Calculated properties

orthorhombic CaZrRh2In10 in No. 47
functional: PBE
volume of the conventional unit cell (Z = 1): 322.2 Å³
volume per atom: 23.01 Å³

cubic Mg3NbON3 in No. 221
functional: r2SCAN+rVV10
unit cell volume: 78.96 Å³
number of atoms in the cell: 8

hexagonal HfMoN2 in No. 187
functional: PET-OMAD-S (machine-learned potential)
unit cell volume (Z = 1): 49.41 Å³

orthorhombic BaYPd2In4 in No. 38
functional: r2SCAN
cell volume: 386.4 Å³
number of atoms in the cell: 16
volume per atom: 24.15 Å³

cubic NaMgLaMoO6 in No. 216
functional: vdW-DF-cx
cell volume: 481.0 Å³
number of formula units Z: 4

alpha-quartz SiO2 in P3221
functional: vdW-DF-C09
unit-cell volume: 105.5 Å³
number of atoms in the cell: 9
volume per atom: 11.72 Å³

Sc2MgSi2 in P4/mbm
functional: r2SCAN
volume of the unit cell: 186.3 Å³
number of atoms in the cell: 10

tetragonal PdCoNi6 in No. 123
functional: PBE
unit cell volume (8 atoms): 92.09 Å³

trigonal Zr2As2S in No. 164
functional: PET-MAD-S 1.6 (machine-learned potential)
conventional cell volume: 110.6 Å³
number of formula units Z: 1

trigonal WTiS3Se in No. 156
functional: LDA
cell volume V (6 atoms): 107.8 Å³

ThCr2Si2-type BaPd2As2
functional: HSE12s
conventional cell volume (Z = 2): 208.0 Å³

orthorhombic Ag2SiSe3 in No. 44
functional: PBEsol
volume of the conventional unit cell: 287.7 Å³
number of atoms in the cell: 12
volume per atom: 23.97 Å³

cubic calcium titanate
functional: PET-MAD-S 1.6+D3(BJ) (machine-learned potential)
cell volume V: 56.55 Å³
number of formula units Z: 1

CoGe in Pnma
functional: optB88-vdW
cell volume (Z = 4): 108.4 Å³

orthorhombic Mn2Fe2Co in No. 69
functional: r2SCAN
remark: doubtful: it relaxed to a cell whose proportions differ from the given one's by over 8%
unit-cell volume (20 atoms): 253.2 Å³
volume per atom: 12.66 Å³

Mg2ZnNiO4 in Cmmm
functional: PBEsol+U
remark: not the ground state
unit cell volume (16 atoms): 145.5 Å³